Calculated properties

According to r2SCAN, Pd2CeP2 (I4/mmm, tetragonal) has a net magnetic moment of 0.00 μB/formula unit.

According to r²SCAN+rVV10, Pr3CsCTe3 (P63/m, hexagonal) (remark: 4f moments left out) has a magnetic moment of 0.00 μB per formula unit.

At the r2SCAN level, SnMoTi (P63/mmc, hexagonal) shows a total magnetic moment of 0.00 μB per formula unit.

According to r2SCAN, ThAu2LaN2 (P4mm, tetragonal) has a net magnetic moment per formula unit of 0.00 μB.

At the r²SCAN+rVV10 level, V3Cr4Bi2Te6 (P-3m1, trigonal) (remark: the magnetic order is undecided) shows a total spin moment of 4.67 μB/formula unit.

According to r2SCAN, AlAu5Ag (P4/mmm, tetragonal) has a net moment of 0.00 μB/formula unit.

According to LDA, VSeTe (P3m1) has a total spin moment of 0.67 μB per formula unit.

According to r2SCAN, GaMg3Y4 (P4/mmm, tetragonal) has a net magnetic moment of 0.8 μB per formula unit.

According to r2SCAN, CuBaH3 (P63mc, hexagonal) has a total magnetic moment of 0.00 μB/formula unit.

According to r2SCAN, Sc4SiSb (C2/c) has a net magnetic moment of 2.56 μB/formula unit.

According to r²SCAN+D4, C3S2Cl4 (P21/m) has a net moment of 0.00 μB per formula unit.

According to r²SCANh, Ag16Ga7B8AsS32 (I-4) has a magnetic moment per formula unit of 0.00 μB.

At the r2SCAN level, Co27Mn26Lu (R3m, rhombohedral) shows a total magnetic moment per formula unit of 113.52 μB.

At the PBE+U level, Cr8Zn3MgO16 (Cm, monoclinic) shows a magnetic moment of 0.00 μB per formula unit.

At the r2SCAN level, TiTbO3F (P21/c, monoclinic) (remark: 4f moments left out) shows a magnetic moment of 0.00 μB/formula unit.

According to r2SCAN, Zr2MnNaF11 (C2/m, monoclinic) (remark: other calculations of this phase find no net moment) has a magnetic moment per formula unit of 5.00 μB.